Computed values

Formula, Space group, Functional, Result
LaCuOTe, "P4/nmm, no. 129", r2SCAN, electron Fröhlich parameter αe 1.11; polaron binding energy for electrons 39 meV; polaron-renormalized electron effective mass 0.57 m0; hole Fröhlich parameter αh 1.32; stabilisation energy of the hole polaron 47 meV; m* (hole polaron) 0.79 m0
BaSr7MnTi7O24, R3m, r2SCAN+U, mh (∥ ab) 1.9 m0; hole mass parallel to the c-axis 1.9 m0